Computed values

Formula, Space group, Functional, Result
Sb₂O₃, I4₁cd, r2SCAN+rVV10, unit cell volume 854.4 Å³; number of formula units Z 8
Ca2ZrTiO6, P21/c, DFT (r2SCAN), unit cell volume 240.4 Å³; number of atoms in the cell 20
Hf₂Sn₂Se₃S₅, Cm, PET-OMAD-S+D3(BJ) (machine-learned potential), unit cell volume 526.9 Å³; number of formula units Z 2
Rb₄I₃F, Pm-3m, DFT-PBEsol, cell volume (8 atoms) 356.3 Å³
MoVS₄, Cm, r2SCAN+D3(BJ), cell volume V 207.1 Å³; number of formula units Z 2; volume per atom 17.26 Å³
HfB, Cmcm, rSCAN, unit cell volume 102.7 Å³; number of atoms in the cell 8
ordered ZnSe₀.₅S₀.₅, P-4m2, PET-OMat-S (machine-learned potential), unit cell volume 87.47 Å³; number of atoms in the cell 4
HfZrTaTe₆, R3, r2SCAN+D3(BJ), cell volume V (hexagonal axes) 789.0 Å³; number of atoms in the cell 27
ordered In₀.₅Ga₀.₅N, R-3m, DFT (r2SCAN), volume of the unit cell (hexagonal axes) 132.4 Å³; number of atoms in the cell 12; volume per atom 11.03 Å³
K2TaI2Br4, P-1, r2SCAN+rVV10, volume of the unit cell 306.4 Å³; number of atoms in the cell 9; volume per atom 34.04 Å³
beta-tin Ge, -, DFT-PBE, unit-cell volume (4 atoms) 76.99 Å³; volume per atom 19.25 Å³
WRu, P4/nmm, PET-OMAD-S (machine-learned potential), unit-cell volume 58.44 Å³; number of formula units Z 2; volume per atom 14.61 Å³
ScNb₂O₆, P2₁/c, DFT (r2SCAN), unit cell volume (18 atoms) 213.7 Å³
WReSe₃Te, P3m1, rev-vdW-DF2, cell volume 131.3 Å³; number of formula units Z 1; volume per atom 21.89 Å³
YScO₂, R-3m, DFT (r2SCAN), cell volume (hexagonal axes) 200.5 Å³; number of formula units Z 3; volume per atom 16.71 Å³
Li₂Be₂PBi, P4mm, DFT (r2SCAN), cell volume 96.37 Å³; number of formula units Z 1
GaAlPSb, Pmm2, DFT-PBEsol, unit cell volume 97.11 Å³; number of formula units Z 1
NaThSb₂, Pbcm, optB86b-vdW, cell volume (Z = 4) 452.3 Å³; volume per atom 28.27 Å³
Au₅CdSi, Cmcm, DFT (r2SCAN), conventional cell volume (28 atoms) 504.0 Å³; volume per atom 18.00 Å³
SrPb₄Se₂S₃, Immm, DFT (LDA), unit cell volume (20 atoms) 527.5 Å³; volume per atom 26.38 Å³
1T-PtTe₂, -, vdW-DF-C09, conventional cell volume (3 atoms) 75.04 Å³
Fe₇Pt, Cmmm, DFT-PBEsol, volume of the conventional unit cell (16 atoms) 187.6 Å³
LiMn₂(PO₄)₂·2H₂O, P1, r2SCAN+U, unit cell volume (Z = 1) 189.0 Å³
CaGe₄O₉, C2, rigid-ion Morse (force field), unit cell volume 358.2 Å³; number of formula units Z 2